At the PBEsol on HSE06 bands+SOC level, holes in cubic MgSe$_{4}$Zn$_{3}$ [P$\bar{4}$3m, no. 215] shows a total density-of-states effective mass at room temperature of 1.2 m₀, a band-edge effective density of states at room temperature of 3.3 ×10¹⁹ per cm³, a modelled thermoelectric power at 1 × 10¹⁸ carriers/cm³ and 300 K of 480 uV/K, a PF_max (model, 300 K) of 8.0 μW/(cm K²), an electronic dielectric constant of 5.60 and an ε$_{s}$ of 8.6.

According to PBEsol on HSE06 bands+SOC, holes in rhombohedral F$_{6}$RhSc [R$\bar{3}$, no. 148] (remark: At their thermal speed the carriers would travel less than 0.5 nm between collisions, so transport in bands, which the calculation assumes, doesn't hold) has a total density-of-states effective mass at room temperature of 16 m₀, a band-edge effective density of states at room temperature of 160 ×10¹⁹ per cm³, a modelled thermoelectric power at 1 × 10¹⁸ carriers/cm³ and 300 K of 800 uV/K, a PF_max (model, 300 K) of 1.5 μW/(cm K²), an electronic dielectric constant of 2.60 and an ε$_{s}$ of 6.4.